Computed values

r²SCAN run on Ba2AuScO4 (space group P4/mmm, no. 123), at 300 kelvin finished: intragrain lattice thermal conductivity along a for a grain size of 100 nm = 2.8 W/mK, grain-interior phonon thermal conductivity parallel to b at 100 nm grain size = 2.8 W/mK, grain-interior phonon thermal conductivity parallel to c at 100 nm grain size = 2.9 W/mK
r²SCAN+rVV10 run on GaAl4Sb5 (space group Imm2), at 600 K finished: intragrain lattice thermal conductivity along a for a grain size of 100 nm = 7.0 W/mK, grain-interior phonon thermal conductivity parallel to b at 100 nm grain size = 4.5 W/mK, grain-interior phonon thermal conductivity parallel to c at 100 nm grain size = 5.6 W/mK
r²SCAN run on MgSnF6 (space group R-3, no. 148), at 300 kelvin finished: intragrain lattice thermal conductivity along a for a grain size of 100 nm = 4.4 W/mK, grain-interior phonon thermal conductivity parallel to b at 100 nm grain size = 4.4 W/mK, grain-interior phonon thermal conductivity parallel to c at 100 nm grain size = 5.8 W/mK
r²SCAN+rVV10 run on Mg3HgSe4 (space group Pmn21, no. 31), at 300 kelvin finished: intragrain lattice thermal conductivity along a for a grain size of 100 nm = 1.4 W/mK, grain-interior phonon thermal conductivity parallel to b at 100 nm grain size = 1.0 W/mK, grain-interior phonon thermal conductivity parallel to c at 100 nm grain size = 1.5 W/mK